Calculated properties

HSE06 gives Mn3Na3Se8U in R-3m a computed VBM–CBM gap of 0.00 eV. PBEsol gives CCu2 in Fm-3m a C44 of 50.94 GPa, a Hill-averaged Poisson ratio of 0.339, an isotropic aggregate V_P of 6.255 km s⁻¹, an aggregate shear-wave velocity V_S of 3.089 km s⁻¹ and a Θ_D (elastic) of 481.2 K.